Simulation summary

formula, symmetry, case, method, (1+/2+) CTL above the VBM [eV], (1+/2+) CTL below the CBM [eV], (1-/0) CTL above the VBM [eV], (1-/0) CTL below the CBM [eV]
Li2O, Fm-3m, interstitial Cu, DFT-HSE06, 1.25, 5.41, 6.10, 0.55